[r2SCAN meta-GGA] In3S4 in Cmmm: unit cell volume = 318.5 Å³, number of formula units Z = 2
[PET-OMat-S (machine-learned potential)] tetragonal Ba5Mg in P4/mmm, #123: conventional cell volume (6 atoms) = 345.0 Å³
[optB88-vdW] NbRu5 in P-62m: unit-cell volume = 87.74 Å³, number of atoms in the cell = 6, volume per atom = 14.62 Å³
[PET-OMat-S (machine-learned potential)] trigonal HgZn3S3Se in P3m1, #156: cell volume = 181.2 Å³, number of formula units Z = 1
[r²SCAN+rVV10] NaCl-type stannous selenide: unit cell volume = 214.2 Å³, number of formula units Z = 4, volume per atom = 26.77 Å³
[r2SCAN meta-GGA] cubic LiZrIrPb in F-43m, #216: cell volume V (Z = 4) = 280.5 Å³
[DFT-LDA] rhombohedral Pb3CdS2Se2 in R3m, #160: volume of the unit cell (hexagonal axes) = 586.6 Å³, number of formula units Z = 3, volume per atom = 24.44 Å³
[HSE12s+SOC] BaPdZn2 in R-3m: conventional cell volume (hexagonal axes, Z = 3) = 300.1 Å³
[HSE06 hybrid DFT] Ruddlesden-Popper Ba2SnO4 in I4/mmm: conventional cell volume (Z = 2) = 228.8 Å³, volume per atom = 16.34 Å³
[PET-MAD-S 1.6 (machine-learned potential)] tetragonal NaLaTiO4 in P4/nmm, #129: unit cell volume (14 atoms) = 186.1 Å³
[GGA-PBEsol] hexagonal Hf3Sc3CoSb2 in P-62m, #189: conventional cell volume = 185.2 Å³, number of formula units Z = 1
[r²SCAN+rVV10] monoclinic Cu2ZnSnTe3S in Cm, #8: unit cell volume = 413.0 Å³, number of atoms in the cell = 16, volume per atom = 25.81 Å³
[MS1] hexagonal Ti4AuAsO2 in P-6m2, #187: volume of the unit cell (8 atoms) = 106.1 Å³, volume per atom = 13.26 Å³
[SevenNet-l3i5 (machine-learned potential)] KIrTe2 in P-3m1: conventional cell volume (4 atoms) = 115.8 Å³
[r²SCAN+U] rhombohedral K2HgUCl6 in R3, #146: conventional cell volume (hexagonal axes) = 1129 Å³, number of atoms in the cell = 30, volume per atom = 37.62 Å³
[r²SCAN+rVV10] Ba2ScO3Cl in P4/nmm: volume of the conventional unit cell = 258.7 Å³, number of formula units Z = 2